Computed values

Ag1 Ca1 Sb1 (space group Pnma, No. 62), (210) surface, top layer Sb, then Ca, from the bulk band edges; HSE06 hybrid DFT; E_vac − E_CBM 3.36 eV
Au4 In1 (space group I4/m, No. 87); r2SCAN+SOC; electronic DOS in a window of about ±0.2 eV centered on the Fermi energy 0.289 states/eV per atom
Ge3 In1 Rh4 Y2 (space group P-4m2, No. 115); r2SCAN meta-GGA (remark: metallic, and in good metals electrons carry most of the heat); B/G 4.50; compressional wave velocity 4.72 km/s; vt 1.95 km/s; mean sound velocity vm 2.21 km/s; Debye temp. 250 K; amorphous limit of the lattice thermal conductivity 0.69 W/m·K
hexagonal Laves phase VBe2; r2SCAN meta-GGA; elastic constant C11 341 GPa; elastic constant C12 72.9 GPa; elastic constant C13 67.2 GPa; elastic constant C33 299 GPa; elastic constant C44 142 GPa
zinc fluosilicate (space group P-31c, No. 163); r2SCAN shifted to the HSE06 gap; RI (long-wavelength limit) 1.43; optical dielectric constant 2.04; 589 nm refractive index 1.43; Δn(λ → ∞) 0.004; birefringence at 589 nm 0.004; Abbe no. 130
Mg3ZnS4 (space group P-43m); r2SCAN meta-GGA; electron density-of-states effective mass 0.27 m₀; DOS effective mass md* for holes 4.55 m₀; minimum energy separation to the next conduction band for states near the CBM 0.52 eV; minimum directional electron effective mass 0.27 m₀; maximum directional electron effective mass 0.27 m₀; absolute CBM offset between spin channels 0.00 eV
Fe1 Nb1 Te3 (space group P21/m, No. 11); HSE06 hybrid DFT; computed band gap energy Eg of the free-standing monolayer 0.00 eV
Ca2 Hg1 Pd2 (space group Immm, No. 71); r2SCAN meta-GGA; interband part of Im ε(ω) at a photon energy of 3 eV 6.7; interband part of Im ε(ω) at a photon energy of 5 eV 4.4